compound; space group; method; remark; result
strontium nitride (Sr3N2); C2/m; r²SCAN; -; "conventional cell volume 641.6 Å³; number of formula units Z 6; volume per atom 21.39 Å³"
FeB-type titanium monosilicide; -; PBEsol; -; "conventional cell volume 116.0 Å³; number of atoms in the cell 8"
Al1 As2 Ga1 In6 N6; Cm; rev-vdW-DF2; -; conventional cell volume (32 atoms) 546.7 Å³
cobalt titanate (CoTiO3); R3c; r²SCAN; -; "conventional cell volume (hexagonal axes) 305.1 Å³; number of formula units Z 6"
O8 V4 Yb1; P21/c; r²SCAN; -; "conventional cell volume 554.8 Å³; number of atoms in the cell 52"
Bi1 Li5 O4; P21/m; r²SCAN; -; "conventional cell volume 211.0 Å³; number of atoms in the cell 20"
Co1 Sn2 Zr6; P-62m; r²SCAN; -; conventional cell volume (Z = 1) 192.8 Å³
AgCdGaTe2Se; Cc; r²SCAN; -; "conventional cell volume 723.2 Å³; number of atoms in the cell 24"
Mg1 O6 Ta1 V1; Cm; rSCAN; -; conventional cell volume (Z = 2) 208.7 Å³
Co1 Fe2 Si1; Fm-3m; LDA; -; conventional cell volume (16 atoms) 163.7 Å³
As3 Cu1 Zr2; P-4m2; HSE06; -; "conventional cell volume 110.0 Å³; number of atoms in the cell 6"
As4 Hg1 In4 Se1; R3m; r2SCAN+rVV10; -; conventional cell volume (hexagonal axes, Z = 3) 849.3 Å³
Al1 Fe1 Mn2; P4/mmm; HISS; doubtful: it relaxed to a cell whose proportions differ from the given one's by over 8%; "conventional cell volume 62.14 Å³; number of formula units Z 1"
Au1 Co1 Ge2 Pt2; P-6m2; PBEsol; -; conventional cell volume (6 atoms) 88.48 Å³
Mo1 O6 Se1; P4/mmm; LDA; -; "conventional cell volume (Z = 1) 107.2 Å³; volume per atom 13.40 Å³"
CaSi2; I41/amd; PET-MAD-S 1.6 (machine-learned potential); -; "conventional cell volume 245.7 Å³; number of atoms in the cell 12"